Simulation summary

crystal & space group & method & remark & result \\
\hline
Sr$_2$Co$_2$O$_5$ & No. 123 & DFT (PBE) & other calculations of this phase find no net moment & net moment 5.32 μB/formula unit \\
KCOF$_3$ & No. 14 & HSE06+D3 & - & total magnetic moment 0.00 μB/formula unit \\
SiSe$_2$ & No. 122 & r2SCAN meta-GGA & - & magnetic moment per formula unit 0.00 μB \\
matlockite-type SrClF & - & DFT (PBE) & - & magnetic moment per formula unit 0.00 μB \\
V5Si3 & I4/mcm & DFT (PBEsol) & - & total magnetic moment 0.00 μB/formula unit \\
C15 ZrV$_2$ & No. 227 & revPBE+D3 & - & total spin moment per formula unit 0.00 μB \\
ScWGe2 & Pnnm & r2SCAN meta-GGA & - & net magnetic moment 0.00 μB per formula unit \\
TiPt3SiGe & P-6m2 & mBEEF & another spin order may be lower & magnetic moment 0.71 μB per formula unit \\
AgCdVO$_4$ & No. 113 & r2SCAN meta-GGA & - & total spin moment 0.00 μB/formula unit \\
MnCoPtNi5 & Immm & LDA (VWN) & another spin order may be lower & net moment 8.35 μB/formula unit \\
NiRh$_3$Al$_5$O & No. 115 & r2SCAN meta-GGA & - & net magnetic moment 0.05 μB per formula unit \\
Cs$_2$TlMoF$_6$ & No. 225 & DFT (PBE) & - & net magnetic moment 3.0 μB/formula unit \\
LiMnPdSi & F-43m & r2SCAN meta-GGA & - & net magnetic moment 4.0 μB/formula unit \\
CoNi2RuCu3 & Imm2 & DFT (PBEsol) & another spin order may be lower & total spin moment 2.73 μB per formula unit \\
TiMn2Pt8 & C2/m & r2SCAN meta-GGA & - & net magnetisation 0.00 μB per formula unit \\
U2RhIn8 & P4/mmm & DFT (PBEsol) & not the ground state & total spin moment 4.89 μB/formula unit \\